DFT results

We ran r²SCAN+rVV10 on the thallium yttrium zirconium sulfide TlYZr₃S₈ in R-3m and found that its density ρ is 3.70 g/cm3, its energy relative to competing phases is 33 meV per atom and its cohesive energy is 5.54 eV/atom.

When the cesium uranium oxide Cs₄UO₅ in I4/m is calculated with r²SCAN+rVV10, the density ρ is 5.67 g/cm3, the energy relative to competing phases is -13 meV per atom and the cohesive energy is 4.80 eV/atom.

When the calcium magnesium zinc nitride CaMgZnN₂ in P3m1 is calculated with BEEF-vdW, the density ρ is 3.99 g/cm3.

Experimentally, Li2ZrCl6 (phase not stated) has a density of 2.5 g/cm³ (298 K). We ran DFT (r2SCAN) on the lithium zirconium chloride Li₂ZrCl₆ in P-31m and found that its density ρ is 2.68 g/cm3, its energy relative to competing phases is 30 meV per atom and its cohesive energy is 3.93 eV/atom.

We ran DFT (r2SCAN) on the europium ytterbium phosphide EuYb₂P₂ in P-3m1 and found that its density ρ is 6.96 g/cm3, its energy relative to competing phases is 77 meV per atom, its cohesive energy is 3.93 eV/atom and its DOS(E_F) is 0.91 per eV per atom.

When intermetallic CaAuIn₂ in Cmcm is calculated with DFT (r2SCAN), the density ρ is 8.19 g/cm3 and the DOS(E_F) is 0.27 per eV per atom.

We ran DFT (r2SCAN) on the magnesium titanium niobium boride MgTiNbB₆ in P-6m2 and found that its density ρ is 4.72 g/cm3, its cohesive energy is 6.26 eV/atom and its DOS(E_F) is 0.22 per eV per atom.

We ran DFT (r2SCAN) on RbBrCl₂ in I4/mcm and found that its density ρ is 2.93 g/cm3, its energy relative to competing phases is 19 meV per atom and its cohesive energy is 2.36 eV/atom.

We ran DFT (r2SCAN) on ScIn in P4/mmm and found that its density ρ is 5.96 g/cm3, its energy relative to competing phases is -62 meV per atom, its cohesive energy is 3.77 eV/atom and its DOS(E_F) is 0.54 per eV per atom.

When the cobalt thorium sulfide CoThS₃ in Cmcm is calculated with DFT (r2SCAN), the density ρ is 6.52 g/cm3, the energy relative to competing phases is 94 meV per atom and the cohesive energy is 5.41 eV/atom.

When half-Heusler MgNiBi in F-43m is calculated with DFT (r2SCAN), the density ρ is 8.14 g/cm3, the energy relative to competing phases is -30 meV per atom, the cohesive energy is 3.09 eV/atom and the DOS(E_F) is 0.48 per eV per atom.

We ran DFT (r2SCAN) on Mn₃Co₃B₂C in P-6 and found that its density ρ is 7.49 g/cm3, its cohesive energy is 5.10 eV/atom and its DOS(E_F) is 0.27 per eV per atom.